Calculated properties

non-crystalline HfO2, Pt_{Hf} defect, site-to-site average by DFT-HSE06 (remark: this method missed its lab check; a learned potential made the glass) -> ε_vert(-1→0) − E_VBM 0.73 eV, vertical defect level below E_c, charge state -1 to 0 4.89 eV, ε_vert(-1→-2) − E_VBM 3.92 eV, vertical defect level below E_c, charge state -1 to -2 1.69 eV, ε_vert(-2→-1) − E_VBM 0.92 eV, vertical defect level below E_c, charge state -2 to -1 4.69 eV